DFT results

crystal & symmetry & functional & cell volume (Z = 1) [Å³] \\
\hline
TlLuF$_6$ & P$\bar{6}$ & r2SCAN meta-GGA & 102.7 \\